Computed values

Cu₂NiTi₃(PO₄)₆ (space group P1) was studied in r²SCAN+U, where its maximum spin moment within an atomic sphere equals 1.73 Bohr magnetons.

Within r²SCAN, LaMnCoP₂ (space group I-4m2) is found to have a maximum spin moment within an atomic sphere of 2.86 Bohr magnetons.

ScTi₂Zn₃ (space group P4/mmm) was studied in r²SCAN, where its maximum spin moment within an atomic sphere equals 0.69 Bohr magnetons.

Within r²SCAN, TlIrTeO₆ (space group Imma) is found to have a maximum spin moment within an atomic sphere of 0.67 Bohr magnetons, a mean spin-splitting energy over the uppermost 1 eV of the occupied bands of 0.046 eV, an avg. spin splitting (CBM to CBM + 1 eV) of 0.072 eV and a relative energy of the lowest-lying non-altermagnetic spin structure (lowest altermagnet taken as zero) of 0.4 meV per magnetic atom.